r2SCAN+rVV10 predicts that CaAcAsTe (space group R3m) has a number of electrons in occupied 6d states per Ac atom of 2.0, a number of electrons in occupied 5f states per Ac atom of 0.4, a band center ε_5f − E$_{VBM}$ of occupied Ac states of -2.14 eV, a number of electrons in occupied 4s states per As atom of 1.6, a band center ε_4s − E$_{VBM}$ of occupied As states of -8.95 eV and a number of electrons in occupied 4p states per As atom of 4.3.
DFT-r2SCAN predicts that Pd$_{3}$Sn$_{2}$As (space group Cmc2$_{1}$, no. 36) has a number of electrons in occupied 4d states per Pd atom of 9.2, a centroid of the occupied Pd 4d PDOS (E$_{F}$ = 0) of -3.61 eV, a number of electrons in occupied 5s states per Sn atom of 1.5, a centroid of the occupied Sn 5s PDOS (E$_{F}$ = 0) of -7.37 eV, a number of electrons in occupied 5p states per Sn atom of 2.4 and a centroid of the occupied Sn 5p PDOS (E$_{F}$ = 0) of -3.39 eV.